We ran r2SCAN+rVV10 on CoNi2Se6 (C2/m) and found that its density of states at the Fermi energy is 0.29 per eV per atom.

When Er2Ni2Sn (P4/mbm) is calculated with DFT (r2SCAN), the Er 5d projected DOS at the Fermi level (states/eV per Er atom) is 0.57, the Ni 3d projected DOS at the Fermi level (states/eV per Ni atom) is 0.36, the Sn 5s projected DOS at the Fermi level (states/eV per Sn atom) is 0.027 and the Sn 5p projected DOS at the Fermi level (states/eV per Sn atom) is 0.36.

We ran r2SCAN with HSE06 band edges on a Hf-for-Y substitution (Hf_{Y}) in FOY (P21/c) and found that its trap level E_t − E_v (0/1+) is 5.71 eV, its trap depth E_c − E_t (0/1+) is 0.95 eV, its trap level E_t − E_v (1-/0) is 5.96 eV and its trap depth E_c − E_t (1-/0) is 0.70 eV.

When wurtzite-derived N3PZn2 is calculated with DD-RSH-CAM with spin-orbit coupling, the calculated lowest direct band-to-band transition energy minus band gap in DD-RSH-CAM is 0.87 eV.